Compound & Space group & Theory & Remark & Result \\
\hline
orthorhombic Y3Ge5 & - & r2SCAN & - & conventional cell volume 1377 Å³; number of formula units Z 8 \\
Sn6Pb2TeSe7 & I4/mmm & PBEsol & - & conventional cell volume 883.8 Å³; number of formula units Z 2 \\
Si2N2O & Cmc21 & LDA & - & conventional cell volume 234.7 Å³; number of atoms in the cell 20 \\
Sr2RuSnO6 & P4/mmm & vdW-DF-cx & doubtful & conventional cell volume 129.1 Å³; number of atoms in the cell 10; volume per atom 12.91 Å³ \\
Sc2Rh4ZnSn & R-3m & r2SCAN & - & conventional cell volume (hexagonal axes) 372.9 Å³; number of atoms in the cell 24 \\
ZrAuIn & P6_3mc & PBEsol & - & conventional cell volume 122.4 Å³; number of atoms in the cell 6 \\
YCoHfN3 & C2/m & r2SCAN & - & conventional cell volume 302.6 Å³; number of atoms in the cell 24 \\
ScBiO2Te & I4mm & PBE & - & conventional cell volume (10 atoms) 186.9 Å³; volume per atom 18.69 Å³ \\
Ag2CS3 & P2_1/m & r2SCAN+D3(BJ) & - & conventional cell volume (12 atoms) 239.7 Å³ \\
Cd3Be2Te5 & R3m & PBEsol & - & conventional cell volume (hexagonal axes, 30 atoms) 876.5 Å³ \\
TiCoNi2 & Amm2 & r2SCAN & - & conventional cell volume (32 atoms) 366.1 Å³; volume per atom 11.44 Å³ \\
Ga3AlP3As & R3m & PET-OMAD-S+D3(BJ) (machine-learned potential) & - & conventional cell volume (hexagonal axes) 485.4 Å³; number of atoms in the cell 24; volume per atom 20.22 Å³ \\